First-principles data

Cd4SeS3 (Pmn2_1) / r²SCAN / temperature derivative of the conduction band minimum energy at 300 K without thermal expansion -0.19 meV/K / zero-point renormalization of the conduction band minimum at fixed lattice parameters -33 meV / electron–phonon renormalisation of the conduction band minimum at 300 K with fixed lattice parameters -77 meV
BaGeO3 (barium germanate) (P2_12_12_1) / r²SCAN / temperature coefficient of the valence band edge at 300 K (fixed lattice) 0.91 meV/K / zero-point renormalization of the valence band maximum at fixed lattice parameters 363 meV / phonon-induced shift of the valence band top at T = 300 K in a fixed cell 546 meV